Simulation summary

Q: What does HSEsol give for strontium hydride iodide (P4/nmm)?
A: The net magnetisation per formula unit is 0.00 μB.

Q: What does r2SCANh give for F6 Sr1 V1 (R-3m) (remark: another spin order may be lower)?
A: The net magnetisation per formula unit is 1.00 μB.

Task: estimate the r2SCAN+rVV10 result for Al2 Ge3 La2 (C2/m).
Answer: net magnetisation per formula unit 0.00 μB

Task: estimate the r2SCAN result for Be4 Bi1 N4 Na1 (I422).
Answer: net magnetisation per formula unit 0.00 μB

Task: estimate the r2SCAN+U result for MgTi2O4 (I41/a).
Answer: net magnetisation per formula unit 0.00 μB

Task: estimate the r2SCAN result for C3 Hf2 Ti2 (C2/m).
Answer: net magnetisation per formula unit 0.00 μB

Q: What does LDA give for Hf12 Mo4 Sn15 Ti9 (P63/mcm)?
A: The net magnetisation per formula unit is 0.00 μB.

Q: What does LDA give for Ti2Ag3 (C2/m) (remark: another spin order may be lower)?
A: The net magnetisation per formula unit is 1.52 μB.